DFT results

Q: What does DFT-r2SCAN give for GaMgNaO12S3 (R3c, rhombohedral)?
A: The E_hull is 2 meV/atom, the cohesive energy Ec is 4.56 eV per atom and the ρ is 2.99 g/cm^3.

Q: What does r²SCAN+U give for CoO6Sr2Ta (Fm-3m, cubic)?
A: The E_hull is 0.0 meV/atom, the ρ is 7.23 g/cm^3 and the formation enthalpy with spin-orbit coupling is -2.869 eV per atom.

Task: estimate the DFT-r2SCAN result for ZnInAlS4 (I-4).
Answer: E_hull 3 meV/atom, cohesive energy Ec 3.77 eV per atom and ρ 3.50 g/cm^3

Task: estimate the r²SCAN+U result for Ba3NiNb2O9 (P-3m1).
Answer: E_hull 0.0 meV/atom and ρ 6.51 g/cm^3
In experiments on it, the density is 6.554 g/cm³ (1:2 ordered hexagonal perovskite, theoretical density from lattice parameters).

Q: What does r²SCAN+U+rVV10 give for Br5ClRb2W (Fmm2, orthorhombic)?
A: The E_hull is 1 meV/atom and the ρ is 4.66 g/cm^3.

Task: estimate the r²SCAN+rVV10 result for C16H11NO3 (P-1).
Answer: E_hull 256 meV/atom, cohesive energy Ec 5.36 eV per atom and ρ 1.48 g/cm^3

Task: estimate the r²SCAN+rVV10 result for C16H12BrClO2S (P-1, triclinic).
Answer: E_hull 243 meV/atom, cohesive energy Ec 5.03 eV per atom and ρ 1.74 g/cm^3

Task: estimate the DFT-r2SCAN result for O6PoSr3 (P2_1/c, monoclinic).
Answer: E_hull 0.0 meV/atom, cohesive energy Ec 4.79 eV per atom, ρ 5.98 g/cm^3 and formation enthalpy with spin-orbit coupling -2.258 eV per atom

Task: estimate the DFT-r2SCAN result for CaClEuN (R3m, rhombohedral).
Answer: E_hull 10 meV/atom, cohesive energy Ec 4.38 eV per atom and ρ 5.01 g/cm^3

Q: What does r²SCAN+rVV10 give for Cl6HRbRu (P-1, triclinic)?
A: The E_hull is 41 meV/atom, the cohesive energy Ec is 3.08 eV per atom and the ρ is 3.18 g/cm^3.

Task: estimate the r²SCAN+rVV10 result for Tl3Y2PuTe6 (C2/m).
Answer: E_hull 0.0 meV/atom, cohesive energy Ec 4.05 eV per atom, ρ 7.21 g/cm^3 and formation enthalpy with spin-orbit coupling -1.132 eV per atom

Task: estimate the r²SCAN+rVV10 result for Rb2Se2TeTi (C2/m, monoclinic).
Answer: E_hull 45 meV/atom, cohesive energy Ec 3.74 eV per atom, ρ 3.83 g/cm^3 and formation enthalpy with spin-orbit coupling -1.325 eV per atom

Q: What does DFT-r2SCAN give for BaIO6Y (P312, trigonal)?
A: The E_hull is 28 meV/atom, the cohesive energy Ec is 4.79 eV per atom, the ρ is 4.91 g/cm^3 and the formation enthalpy with spin-orbit coupling is -2.060 eV per atom.

Q: What does DFT-r2SCAN give for alpha-LaS2 (P2_1/c, monoclinic)?
A: The E_hull is 0.0 meV/atom, the cohesive energy Ec is 5.43 eV per atom and the ρ is 4.81 g/cm^3.
In experiments on LaS2 (cubic), the density is 4.83 g/cm³. In experiments on LaS2 (phase not stated), the cohesive energy is 377.81 kcal/mol.

Q: What does DFT-r2SCAN give for TiP2S6 (P42/m)?
A: The E_hull is 81 meV/atom, the cohesive energy Ec is 3.86 eV per atom and the ρ is 2.38 g/cm^3.

Task: estimate the r²SCAN+rVV10 result for AmIBr (Pnma).
Answer: E_hull 0.0 meV/atom, cohesive energy Ec 3.75 eV per atom, ρ 7.92 g/cm^3 and formation enthalpy with spin-orbit coupling -1.802 eV per atom

Task: estimate the r²SCAN+rVV10 result for BiCl4I (C2/c, monoclinic).
Answer: E_hull 56 meV/atom, cohesive energy Ec 2.39 eV per atom, ρ 4.02 g/cm^3 and formation enthalpy with spin-orbit coupling -0.778 eV per atom

Q: What does r²SCAN+rVV10 give for C20H13Br2P (P-1, triclinic)?
A: The E_hull is 219 meV/atom, the cohesive energy Ec is 5.25 eV per atom and the ρ is 1.79 g/cm^3.

Q: What does r²SCAN+rVV10 give for C5H4MnN2O5 (P2_1, monoclinic)?
A: The E_hull is 126 meV/atom, the cohesive energy Ec is 5.23 eV per atom and the ρ is 2.19 g/cm^3.

Q: What does DFT-r2SCAN give for KPrP4O12 (P21) (remark: 4f levels left out)?
A: The E_hull is 0.0 meV/atom and the ρ is 3.28 g/cm^3.

Q: What does r²SCAN+rVV10 give for Bi3Na3PaSe8 (R-3m, rhombohedral)?
A: The E_hull is 20 meV/atom, the cohesive energy Ec is 3.63 eV per atom, the ρ is 6.13 g/cm^3 and the formation enthalpy with spin-orbit coupling is -0.934 eV per atom.

Q: What does r²SCAN+rVV10 give for Ga2AlAsTe3 (Cm)?
A: The E_hull is 23 meV/atom, the cohesive energy Ec is 3.34 eV per atom, the ρ is 5.21 g/cm^3 and the formation enthalpy with spin-orbit coupling is -0.421 eV per atom.

Task: estimate the r²SCAN+rVV10 result for H3KLi2O3 (P2_1/m, monoclinic).
Answer: E_hull 0.0 meV/atom, cohesive energy Ec 3.82 eV per atom and ρ 2.09 g/cm^3

Q: What does DFT-r2SCAN give for BaVN2 (Cmce)?
A: The E_hull is 25 meV/atom, the cohesive energy Ec is 5.36 eV per atom and the ρ is 5.43 g/cm^3.

Q: What does r²SCAN+U give for Ba2O6TiV (I4/mmm, tetragonal)?
A: The E_hull is 46 meV/atom and the ρ is 6.18 g/cm^3.

Q: What does r²SCAN+rVV10 give for Ag2Fr2SSe (P2_1/m, monoclinic)?
A: The E_hull is 26 meV/atom, the ρ is 5.24 g/cm^3 and the formation enthalpy with spin-orbit coupling is -0.735 eV per atom.

Q: What does r²SCAN+U give for Ac2MnIrO8 (P-1)?
A: The E_hull is 67 meV/atom, the ρ is 7.81 g/cm^3 and the formation enthalpy with spin-orbit coupling is -2.350 eV per atom.

Q: What does DFT-r2SCAN give for AlBa2C4LiN8 (P2_12_12_1, orthorhombic)?
A: The E_hull is 0.0 meV/atom, the cohesive energy Ec is 5.70 eV per atom and the ρ is 3.22 g/cm^3.

Q: What does r²SCAN+rVV10 give for K2LiNbS4 (P-1, triclinic)?
A: The E_hull is 3 meV/atom, the cohesive energy Ec is 4.24 eV per atom and the ρ is 2.44 g/cm^3.

Task: estimate the r²SCAN+rVV10 result for MoSe2Te4W2 (P3m1, trigonal).
Answer: E_hull 75 meV/atom, cohesive energy Ec 4.52 eV per atom, ρ 8.48 g/cm^3 and formation enthalpy with spin-orbit coupling -0.249 eV per atom

Task: estimate the DFT-r2SCAN result for BaN2Si (Cmce, orthorhombic).
Answer: E_hull 0.0 meV/atom, cohesive energy Ec 5.44 eV per atom and ρ 5.27 g/cm^3

Task: estimate the r²SCAN+rVV10 result for C2H6N4S (P-1, triclinic).
Answer: E_hull 41 meV/atom, cohesive energy Ec 4.19 eV per atom and ρ 1.46 g/cm^3